Calculated properties

Ra2Pu2O7 (Imma) by r2SCAN+U -> net spin moment (with spin-orbit coupling) 5.69 μB per formula unit